1. LaHfO2N (space group I212121): r²SCAN strongest Raman line 124 cm-1, strongest Raman line percent of area 23, strongest Raman line efficiency 330 ×10⁻⁹ per cm per sr, total Raman efficiency 1500 ×10⁻⁹ per cm per sr, mean electronic permittivity 5.81
2. R-Nb2O5: r²SCAN strongest Raman line 728 cm-1, strongest Raman line percent of area 58, strongest Raman line efficiency 3400 ×10⁻⁹ per cm per sr, total Raman efficiency 5800 ×10⁻⁹ per cm per sr, mean electronic permittivity 4.71